| Crystal | Symmetry | System | Functional | Remark | Result |
|---|---|---|---|---|---|
| Ge0.733Y0.267Te | Fm-3m | random-alloy phase | r2SCAN+rVV10 | The cell didn't keep the structure that is given, since its atoms moved up to 1.3 Å from their sites, so its values are those of a distorted form | mean Ge–Te bond distance in the given structure 3.11 Å; mean Y–Te bond distance in the given structure 3.10 Å |
| B0.933Mn0.067N | P63/mmc | random alloy | r2SCAN+rVV10 | The cell didn't keep the structure that is given, since its atoms moved up to 1.2 Å from their sites and it was strained by 9%, so its values are those of a distorted form | mean B–N bond distance in the given structure 1.45 Å; mean Mn–N bond distance in the given structure 1.88 Å |